First-principles data

With DFT (r2SCAN), we obtain for orthorhombic NiIrSi2 (Pmn21) a unit cell volume (Z = 2) of 106.2 Å³ and a volume per atom of 13.28 Å³.